DFT results

Formula	Space group	Theory	Remark	Result
Al3BP4	R3m, rhombohedral	DFT (LDA)	-	calculated band gap E_g 1.04 eV
Pb2SSe	I41/amd	DFT (r2SCAN)	-	E_f -0.67 eV atom⁻¹
ordered Sr0.2Ca0.8S	C2/m, monoclinic	DFT (r2SCAN)	-	specific heat at constant volume at 298 K 0.566 J/(g K)
Al3Cu2Ce	P6/mmm, hexagonal	SevenNet-0 (machine-learned potential)	-	average volume per atom 17.1 Å3/atom
ML titanium trisulfide in contact with ruthenium(11-20)	-	r2SCAN+rVV10	the sheet didn't stay whole	unrelaxed work of separation W_sep 5.09 J m-2; interface distance d 1.68 Å; contact work function 4.46 eV; vacuum level with the sheet relative to that without it 0.413 eV
Pu3PaK4O12	Im-3m, cubic	r2SCAN+U	-	number of electrons in occupied 3p states per K atom 5.9; band center ε_3p − E_VBM of occupied K states -12.19 eV; number of electrons in occupied 6d states per Pa atom 1.6; band center ε_6d − E_VBM of occupied Pa states -3.25 eV; number of electrons in occupied 5f states per Pa atom 1.5; band center ε_5f − E_VBM of occupied Pa states -2.13 eV
PtIr2Cr	P4/mmm, tetragonal	r2SCAN + spin-orbit coupling	-	spin part of the magnetisation 0.41 T
CoMo	P4/mmm, tetragonal	BEEF-vdW	without LO-TO splitting	ω_max(Γ) 231 cm^-1